DFT results

Calculations on Sc<sub>2</sub>Se<sub>2</sub>Te [#71] with DFT (PBEsol) yield a volume of the conventional unit cell of 258.1 Å³ and a number of formula units Z of 2.

Calculations on Tl<sub>2</sub>TeCl<sub>4</sub>Br<sub>2</sub> [#139] with OFR2 yield a volume of the conventional unit cell (18 atoms) of 523.0 Å³ and a volume per atom of 29.06 Å³.

Calculations on SrGeF<sub>6</sub> (strontium hexafluorogermanate) [#225] with SCAN+rVV10 yield a volume of the conventional unit cell of 589.6 Å³ and a number of formula units Z of 4.

Calculations on Ga2AsBi [I-42d] with r2SCAN meta-GGA yield a volume of the conventional unit cell (16 atoms) of 431.5 Å³ and a volume per atom of 26.97 Å³.

Calculations on PbSi<sub>4</sub>C<sub>4</sub>Sn [#8] with PET-MAD-S 1.6 (machine-learned potential) yield a volume of the conventional unit cell of 277.2 Å³ and a number of atoms in the cell of 20.

With DFT (PBE), we obtain for Li<sub>2</sub>Au<sub>3</sub>F<sub>6</sub> [#12] a volume of the conventional unit cell (22 atoms) of 325.2 Å³.

Calculations on BiB<sub>2</sub>AsO<sub>6</sub> [#5] with HSE06 hybrid DFT yield a volume of the conventional unit cell of 539.2 Å³ and a number of atoms in the cell of 40.

Calculations on Cu<sub>2</sub>GeO<sub>4</sub> [#10] with r2SCAN meta-GGA yield a volume of the conventional unit cell of 142.0 Å³ and a number of formula units Z of 2.